When CuTaTi (P4/nmm) (at a pressure of 9 GPa) is calculated with GGA-PBEsol, the lowest optical phonon frequency at Γ (imaginary shown as negative) is 104.9 cm^-1.
We ran MACE-MPA-0 (machine-learned potential) on CuNi3 (I4/mmm) and found that its lowest optical phonon frequency at Γ (imaginary shown as negative) is 176.0 cm^-1.
We ran r²SCAN+D3(BJ) on MoTiS3Se (P3m1) (uniaxial strain ∥ [11-20]: +1.5%) and found that its lowest optical phonon frequency at Γ (imaginary shown as negative) is 29.01 cm^-1.
When TiTa4 (R-3m) (-3.6% biaxial strain in the (0001) plane) is calculated with GGA-PBEsol, the lowest optical phonon frequency at Γ (imaginary shown as negative) is 100.5 cm^-1.
When CdAg2SiSe4 (I-42m) is calculated with PET-OMAD-S (machine-learned potential), the lowest optical phonon frequency at Γ (imaginary shown as negative) is 33.83 cm^-1, the mean phonon thermal conductivity κ_ph at a temperature of 300 K is 0.624 W/(m·K), the lattice thermal conductivity perpendicular to the c axis at 300 K is 0.646 W/(m·K), the lattice thermal conductivity parallel to c (300 K) is 0.581 W/(m·K) and the isotropic average of the lattice thermal conductivity tensor at 300 K in the absence of isotopic disorder is 0.627 W/(m·K).
When Pb3SrTe4 (Cmmm) is calculated with GGA-PBEsol, the lowest optical phonon frequency at Γ (imaginary shown as negative) is 24.75 cm^-1.
When HfNa2BaSe3S (Cm) is calculated with r²SCAN, the lowest optical phonon frequency at Γ (imaginary shown as negative) is 53.95 cm^-1, the orientationally averaged electronic relative permittivity ε_r,∞ is 4.755 and the polarization-averaged long-wavelength refractive index is 2.181.
We ran r²SCAN on YCsTe2 (P63/mmc) and found that its lowest optical phonon frequency at Γ (imaginary shown as negative) is 28.61 cm^-1, its mean phonon thermal conductivity κ_ph at a temperature of 300 K is 1.846 W/(m·K), its lattice thermal conductivity perpendicular to the c axis at 300 K is 2.127 W/(m·K), its lattice thermal conductivity parallel to c (300 K) is 1.284 W/(m·K) and its isotropic average of the lattice thermal conductivity tensor at 300 K in the absence of isotopic disorder is 1.853 W/(m·K).
When Li2NaRbTe2 (P4mm) is calculated with PET-OMat-S (machine-learned potential), the lowest optical phonon frequency at Γ (imaginary shown as negative) is 56.07 cm^-1, the mean phonon thermal conductivity κ_ph at a temperature of 300 K is 1.032 W/(m·K), the lattice thermal conductivity perpendicular to the c axis at 300 K is 1.254 W/(m·K), the lattice thermal conductivity parallel to c (300 K) is 0.589 W/(m·K) and the isotropic average of the lattice thermal conductivity tensor at 300 K in the absence of isotopic disorder is 1.040 W/(m·K).
When YCo3B2 (P6/mmm) is calculated with HSE, the lowest optical phonon frequency at Γ (imaginary shown as negative) is 173.2 cm^-1.
When CuAgBaSb2 (P4/nmm) is calculated with PET-OMat-S (machine-learned potential), the lowest optical phonon frequency at Γ (imaginary shown as negative) is 24.05 cm^-1.
We ran PBEsol+D3 on CdCs2O2 (I4/mmm) and found that its lowest optical phonon frequency at Γ (imaginary shown as negative) is 47.55 cm^-1.
We ran GGA-PBEsol on KCsSe (P42/mmc) and found that its lowest optical phonon frequency at Γ (imaginary shown as negative) is 48.34 cm^-1, its orientationally averaged electronic relative permittivity ε_r,∞ is 3.559 and its polarization-averaged long-wavelength refractive index is 1.887.
When ScGa2AlN4 (I-4) is calculated with GGA-PBEsol, the lowest optical phonon frequency at Γ (imaginary shown as negative) is 201.3 cm^-1, the orientationally averaged electronic relative permittivity ε_r,∞ is 5.984, the polarization-averaged long-wavelength refractive index is 2.446 and the double refraction (n_e − n_o) is 0.012.
We ran GGA-PBEsol on Ba2LaNbO6 (R-3) and found that its lowest optical phonon frequency at Γ (imaginary shown as negative) is 31.37 cm^-1, its orientationally averaged electronic relative permittivity ε_r,∞ is 4.939, its polarization-averaged long-wavelength refractive index is 2.222 and its double refraction (n_e − n_o) is -0.029.
We ran r²SCAN on ZrNiCuAl (F-43m) (+1.5% biaxial strain in the (001) plane) and found that its lowest optical phonon frequency at Γ (imaginary shown as negative) is 115.4 cm^-1.